Simulation summary

Calculations on K₂Se₈Ti₅ (Pm) with DFT (r2SCAN) yield a unit cell volume of 332.9 Å³ and a number of formula units Z of 1.
Calculations on Fe₂InNb (Fm3̄m) with PET-OMat-S (machine-learned potential) yield a unit cell volume (16 atoms) of 231.7 Å³ and a volume per atom of 14.48 Å³.
Calculations on Ce₂Na₃S₆Ti (C2/m) with DFT (r2SCAN) yield a unit cell volume (24 atoms) of 549.6 Å³ and a volume per atom of 22.90 Å³.
Calculations on BiCoO₃ (R3m) with DFT (r2SCAN) yield a unit cell volume (hexagonal axes) of 177.4 Å³ and a number of atoms in the cell of 15.
With DFT-PBEsol, we obtain for Sn2P3O10 (Cm) a unit cell volume of 383.3 Å³ and a number of atoms in the cell of 30.
With PET-MAD-S 1.6 (machine-learned potential), we obtain for NTi a unit cell volume of 76.30 Å³ and a number of atoms in the cell of 8.
With AM05, we obtain for Ba₂O₆TiZr (P4mm) a unit cell volume of 138.3 Å³ and a number of atoms in the cell of 10.
Calculations on BaF₆Pb (R3̄m) with DFT-PBE yield a unit cell volume (hexagonal axes, Z = 3) of 401.5 Å³ and a volume per atom of 16.73 Å³.
With DFT-PBEsol, we obtain for Zn2SnSiO6 (R3) a unit cell volume (hexagonal axes, 30 atoms) of 296.1 Å³ and a volume per atom of 9.871 Å³.
With DFT (r2SCAN), we obtain for Ba₂LaRuS₆ (Fm3̄m) (remark: not the ground state) a unit cell volume (40 atoms) of 1051 Å³ and a volume per atom of 26.27 Å³.
With DFT-PBEsol, we obtain for InO₃Si (P3̄1m) a unit cell volume of 135.4 Å³, a number of formula units Z of 2 and a volume per atom of 13.54 Å³.
With DFT (r2SCAN), we obtain for Mn₂P₂Sr (I4/mmm) a unit cell volume of 197.5 Å³ and a number of atoms in the cell of 10.
With r2SCAN+rVV10, we obtain for Cs₆O₆Pa (R3̄) a unit cell volume (hexagonal axes) of 958.6 Å³ and a number of formula units Z of 3.
Calculations on Pt5Al3 (Cmmm) with EAM (force field) (remark: doubtful: it relaxed to a cell whose proportions differ from the given one's by over 8%) yield a unit cell volume (16 atoms) of 240.8 Å³.
With DFT (r2SCAN), we obtain for CuO₆RuTe (C2/c) a unit cell volume (36 atoms) of 404.6 Å³.
Calculations on Ge₄PbSi₁₀Sn (Amm2) with GFN1-xTB (tight binding) yield a unit cell volume of 771.6 Å³ and a number of atoms in the cell of 32.
Calculations on Mo₃Ti (Immm) with DFT-PBEsol yield a unit cell volume (8 atoms) of 122.1 Å³ and a volume per atom of 15.27 Å³.
Calculations on MnNiS₂ (Imma) with MACE-MPA-0 (machine-learned potential) yield a unit cell volume (32 atoms) of 473.1 Å³.
Calculations on 3C-AlN with DFT (r2SCAN) yield a unit cell volume of 83.29 Å³ and a number of formula units Z of 4.
With GFN1-xTB (tight binding), we obtain for InGaAl4P6 (C222) a unit cell volume (24 atoms) of 536.2 Å³.
With r2SCAN+rVV10, we obtain for Hf₄Se₈Sr (R3̄m) a unit cell volume (hexagonal axes, 39 atoms) of 1059 Å³.
With DFT-PBEsol, we obtain for AsBi₂La₄Te (P2/m) a unit cell volume (8 atoms) of 262.5 Å³.
Calculations on Al₂InY (P4/mmm) with DFT-PBE yield a unit cell volume (4 atoms) of 84.80 Å³.
With DFT-PBEsol, we obtain for AlGa₅N₂P₄ (Cm) a unit cell volume of 404.5 Å³ and a number of atoms in the cell of 24.